First-principles data

GGA-PBEsol gives TaRh (P4/mmm) a unit cell volume (Z = 1) of 30.73 Å³.